First-principles data

[r2SCAN and HSE06] AgZn3(CO3)4 (C2): high-frequency relative permittivity = 4.21, ε_ion = 6.95, index of refraction = 2.05, linear birefringence = 0.510, reflectance in the transparent region below the gap = 0.119, electronic polarizability volume = 25.1 Å³ per formula unit
[r2SCAN meta-GGA] cubic Cs₂ZnOs(CN)₆ (Fm3̄m) (remark: has imaginary modes): high-frequency relative permittivity = 3.02, index of refraction = 1.74, linear birefringence = 0.000, reflectance in the transparent region below the gap = 0.072, electronic polarizability volume = 28.7 Å³ per formula unit, maximum polar-mode LO frequency ω_LO = 2148 cm⁻¹
[r2SCAN meta-GGA] monoclinic InVO₂(SeO₃)₂ (Pm) (remark: has imaginary modes): high-frequency relative permittivity = 4.08, index of refraction = 2.02, linear birefringence = 0.434, reflectance in the transparent region below the gap = 0.114, electronic polarizability volume = 20.4 Å³ per formula unit, maximum polar-mode LO frequency ω_LO = 1053 cm⁻¹
[HSE06 hybrid DFT] rhombohedral SrGa₂SnO₆ (R3̄): high-frequency relative permittivity = 3.12, index of refraction = 1.77, linear birefringence = 0.168, reflectance in the transparent region below the gap = 0.077, electronic polarizability volume = 13.8 Å³ per formula unit
[r2SCAN and PBEsol+U] orthorhombic MnMoN₂ (Pbcm): high-frequency relative permittivity = 17.4, ε_ion = 12.7, index of refraction = 4.18, linear birefringence = 0.809, reflectance in the transparent region below the gap = 0.377, electronic polarizability volume = 8.11 Å³ per formula unit
[r2SCAN meta-GGA] SrGe(PO4)2 (C2/m): high-frequency relative permittivity = 2.80, ε_ion = 7.94, index of refraction = 1.67, linear birefringence = 0.023, reflectance in the transparent region below the gap = 0.064, electronic polarizability volume = 13.1 Å³ per formula unit
[r2SCAN meta-GGA] rhombohedral Ga₄B₆O₁₅ (R3): high-frequency relative permittivity = 2.78, ε_ion = 3.47, index of refraction = 1.67, linear birefringence = 0.062, reflectance in the transparent region below the gap = 0.062, electronic polarizability volume = 23.7 Å³ per formula unit
[HSE06 hybrid DFT] monoclinic La₄N₂TeSe₂ (C2/m): high-frequency relative permittivity = 6.34, index of refraction = 2.52, linear birefringence = 0.125, reflectance in the transparent region below the gap = 0.186, electronic polarizability volume = 39.0 Å³ per formula unit